Computed values

## CoGeMo$_2$Se$_6$ (space group P$\bar{3}$m1, No. 164)
r2SCAN+rVV10 results
unit cell volume (Z = 1): 200.5 Å³

## WMo2VTe8 (space group Pm)
PBE+D3(BJ) results
cell volume: 284.2 Å³
number of formula units Z: 1

## Sc$_2$Mg$_2$Hf (space group I4/mmm, No. 139)
r2SCAN meta-GGA results
unit cell volume (Z = 2): 230.8 Å³
volume per atom: 23.08 Å³

## Ag2VO4 (space group P-1)
r2SCAN meta-GGA results
conventional cell volume (14 atoms): 217.4 Å³

## TbV$_4$Fe$_8$ (space group I4/mmm, No. 139)
r2SCAN meta-GGA results
volume of the unit cell (26 atoms): 352.3 Å³
volume per atom: 13.55 Å³

## ordered Mg$_{0.25}$Zn$_{0.5}$Hg$_{0.25}$Se (space group Fmm2, No. 42)
r2SCAN meta-GGA results
unit cell volume (32 atoms): 805.0 Å³

## Hf$_2$Ti$_2$CN$_3$ (space group P4mm, No. 99)
vdW-DF3-opt2 results
volume of the conventional unit cell (Z = 1): 86.42 Å³

## Ti2TaVO8 (space group Pmm2)
PET-OMat-S (machine-learned potential) results
unit cell volume: 216.9 Å³
number of formula units Z: 1

## ordered Cd$_{0.5}$Zn$_{0.5}$Te$_{0.25}$Se$_{0.75}$ (space group C2, No. 5)
r2SCAN+rVV10 results
unit-cell volume: 425.8 Å³
number of atoms in the cell: 16

## Th$_3$Mn (space group Cmcm, No. 63)
r2SCAN meta-GGA results
conventional cell volume (Z = 4): 456.0 Å³

## SrMoO$_4$ (space group I4/mcm, No. 140)
PET-OMat-S (machine-learned potential) results
conventional cell volume (24 atoms): 363.9 Å³

## Ca$_2$MnP$_2$ (space group Ibam, No. 72)
r2SCAN meta-GGA results
volume of the conventional unit cell (20 atoms): 442.8 Å³